Calculated properties

DFT (PBEsol) gives trigonal Pd2PTe3 (P-3m1) a volume of the conventional unit cell of 264.9 Å³ and a number of formula units Z of 2.
DFT-LDA predicts that rhombohedral MgZn4Se5 (magnesium zinc selenide) (R-3m) has a volume of the conventional unit cell (hexagonal axes) of 555.0 Å³ and a number of formula units Z of 3.
r2SCAN meta-GGA predicts that monoclinic CaBiMn2O6 (calcium bismuth manganese oxide) (P21/m) has a volume of the conventional unit cell (20 atoms) of 221.8 Å³.
r2SCAN meta-GGA gives Mg3Y2CuAu (Amm2) a volume of the conventional unit cell (14 atoms) of 325.4 Å³.